Simulation summary

La2NiP2 (#139)
functional: PBEsol+DMFT
electronic heat capacity coefficient γ: 4.365 mJ/(mol K²)

Co2Te (Cmcm)
functional: PBEsol+DMFT
electronic heat capacity coefficient γ: 27.396 mJ/(mol K²)

LiSc2Ni (#123)
functional: PBEsol+DMFT
electronic heat capacity coefficient γ: 7.916 mJ/(mol K²)

ZrTiLiIn (#99)
functional: PBEsol+DMFT
electronic heat capacity coefficient γ: 3.800 mJ/(mol K²)

VN2S6 (#146), +2.25% (0001) biaxial strain, out-of-plane dimension fixed
functional: PBEsol+DMFT
electronic heat capacity coefficient γ: 12.006 mJ/(mol K²)

Zr2NbCo6Sn3 (#71)
functional: PBEsol+DMFT
electronic heat capacity coefficient γ: 83.29 mJ/(mol K²)

Co4PdRu3 (#187)
functional: PBEsol+DMFT
remark: not the ground state
electronic heat capacity coefficient γ: 67.920 mJ/(mol K²)

CoNi3 (P4/mmm)
functional: PBEsol+DMFT
electronic heat capacity coefficient γ: 106.68 mJ/(mol K²)

LaCo2B2 (I4/mmm), -2% biaxial strain in the (001) plane
functional: PBEsol+DMFT
electronic heat capacity coefficient γ: 5.900 mJ/(mol K²)

Ta3FeCo7Sn (#160)
functional: PBEsol+DMFT
electronic heat capacity coefficient γ: 60.40 mJ/(mol K²)

Ni3Zn (#221)
functional: PBEsol+DMFT
electronic heat capacity coefficient γ: 35.784 mJ/(mol K²)

γ′-AlCo3, (001) in-plane biaxial strain of +3%
functional: PBEsol+DMFT
electronic heat capacity coefficient γ: 40.80 mJ/(mol K²)

CaF2-type nickel disilicide (NiSi2)
functional: PBEsol+DMFT
electronic heat capacity coefficient γ: 2.106 mJ/(mol K²)

Hf2VS4Se2 (#156)
functional: PBEsol+DMFT
electronic heat capacity coefficient γ: 18.621 mJ/(mol K²)

MnAl2 (#70)
functional: PBEsol+DMFT
electronic heat capacity coefficient γ: 31.02 mJ/(mol K²)

Ni2SnCuIn2 (P3m1)
functional: PBEsol+DMFT
electronic heat capacity coefficient γ: 9.444 mJ/(mol K²)

VRuCoGa (#216), (1 1 0) surface, 4.1 Å thick layer
functional: PBEsol+DMFT
electronic heat capacity coefficient γ: 10.816 mJ/(mol K²)

Ti3Cu4 (#139), under uniaxial strain of -0.5% in the [001] direction
functional: PBEsol+DMFT
electronic heat capacity coefficient γ: 15.764 mJ/(mol K²)

ordered Zr0.5Ti0.5WN (#38)
functional: PBEsol+DMFT
electronic heat capacity coefficient γ: 5.661 mJ/(mol K²)

ordered Zr0.5Ti2.5GaO (#38)
functional: PBEsol+DMFT
electronic heat capacity coefficient γ: 9.645 mJ/(mol K²)

RhGa2In (I-4m2)
functional: PBEsol+DMFT
electronic heat capacity coefficient γ: 6.468 mJ/(mol K²)

CuO2F (#20), (001) in-plane biaxial strain of -2%
functional: PBEsol+DMFT
electronic heat capacity coefficient γ: 2.432 mJ/(mol K²)

Ni7Mg (#225), (001) in-plane biaxial strain of +0.5%
functional: PBEsol+DMFT
electronic heat capacity coefficient γ: 107.28 mJ/(mol K²)

Nb3CrAl2C2 (P3m1), (11-20) surface, 4.6 Å film
functional: PBEsol+DMFT
electronic heat capacity coefficient γ: 14.096 mJ/(mol K²)